Q: What does HSE06, on the structure from r²SCAN, of the electrons alone, at long wavelengths give for monoclinic Cs1 O8 P2 Ta1 (#12)?
A: The birefringence at the HSE06 level is 0.072 and the refractive index n (HSE06) is 1.634.

Q: What does HSE06, on the structure from r²SCAN, of the electrons alone, at long wavelengths give for hexagonal GaN (gallium mononitride) (#186)?
A: The birefringence at the HSE06 level is 0.250 and the refractive index n (HSE06) is 2.025.
Experimentally, GaN (wurtzite, P63mc) has a refractive index of 2.6 (at 360 nm, near band-gap wavelength).